DFT results

When VNi9Ga2 (P4/mmm) is calculated with r2SCAN, the elastic constant (C11) is 299 GPa, the elastic constant (C12) is 175 GPa, the elastic constant (C13) is 176 GPa, the elastic constant (C33) is 295 GPa, the elastic constant (C44) is 139 GPa and the elastic constant (C66) is 136 GPa. We ran r2SCAN on In6Sn (R-3) and found that its volume is 26.9 Å³/atom. We ran r2SCAN on cubic Sn7Ir3 (Im-3m, #229) and found that its states at the Fermi level per eV per atom of its element (Ir 5d) is 0.057, its states at the Fermi level per eV per atom of its element (Sn 5s) is 0.018 and its states at the Fermi level per eV per atom of its element (Sn 5p) is 0.077. When monoclinic MnNaO2 (P2/c, #13) (+1.5% uniaxial strain along [001]) is calculated with PBEsol+DMFT, the computed band gap is 2.38 eV. We ran r2SCAN on a crystalline Ni3Rh gate electrode on amorphous ZrO2, with 4.5 O/nm² at the interface (remark: a learned potential made the glass; this method failed its lab check) and found that its effective work function is 5.274 eV. We ran r2SCAN on cubic ScCoTe (F-43m, #216) (at 600 K) and found that its lattice thermal conductivity is 7.2 W/(m K), its isotopically pure lattice thermal conductivity is 7.3 W/(m K), its lattice thermal conductivity in 100 nm grains is 5.5 W/(m K), its lattice thermal diffusivity is 3.2 mm²/s, its isochoric heat capacity is 2.24 MJ/(m³ K) and its heat capacity weighted anharmonic linewidth percent of frequency is 1.0. When Ta3B4 in contact with Ge(110) is calculated with r2SCAN, the interface energy is 1.62 J/m². When Nb(100) [Im-3m] with a Li(100) [Im-3m] overlayer, fit 3 is calculated with r2SCAN+rVV10, the work of separation is 1.70 J/m², the shortest distance across is 2.87 Å and the contact potential is -0.569 eV. When the rhombohedral Sn5Te6 (01-12) surface (R-3m, #166) (top layer Sn, then Te, Te, Te, Sn, Sn and Sn) is calculated with r2SCAN+rVV10, the work function is 4.62 eV. We ran r2SCAN on rhombohedral HgSiF6 (R-3, #148) and found that its lowest optical phonon at the zone centre (negative if imaginary) is 112.2 cm⁻¹, its mean electronic relative permittivity is 2.377, its long-wavelength refractive index (mean over directions) is 1.542 and its birefringence (extraordinary less ordinary index) is 0.013. When tetragonal SnSrLi2Se4 (I-42m, #121) is calculated with r2SCAN+rVV10 shifted to the HSE06 gap, the refractive index at long wavelengths is 2.37, the electronic permittivity is 5.60, the refractive index at 589 nm is 2.52, the birefringence at long wavelengths is 0.066, the birefringence at 589 nm is 0.089 and the onset of direct absorption at 1 per μm is 3.32 eV. When hole carriers in orthorhombic Ag2SiTe3 (Cmc21, #36) is calculated with r2SCAN + spin-orbit coupling (remark: The undoped crystal's own electrons and holes change the coefficient by 10 μV/K or more up to 10¹⁹ per cm³ at 900 K, and the second set's often at heavier doping and lower temperature too. Those values hang on the gap, and on giving electrons and holes the same relaxation time. r2SCAN usually makes a gap too narrow. HSE06 gives these bands a gap of 1.12 eV), the highest power factor over relaxation time (with a coefficient of at least 100 microvolt per K, 300 K) is 8.0 ×10¹⁰ W/(m K² s).